1. GdB2 (space group P6/mmm): DFT-PBE cell volume 37.14 Å³, number of formula units Z 1